Calculated properties

[hybrid DFT (HSE06)] NpS2Br2 (space group C2/m): calculated Eg^dir = 2.08 eV
[r²SCAN+rVV10] BaRbAsS4 (space group P21/m): mh* along b = 0.38 m0, effective hole mass along a direction 3° from the a axis = 5.3 m0, hole effective mass at 3° from the normal to the ab plane = 27 m0
[DFT (r2SCAN)] CaIrAl (space group Pnma), (101) surface: surface energy = 0.94 J m⁻²
[AM05] CoRhV2 (space group P4/mmm), fixed V2RhPt cell: electronic DOS in a window of about ±0.2 eV centered on the Fermi energy = 1.315 states/eV per atom, ⟨vF⟩ = 3.058 10⁵ m/s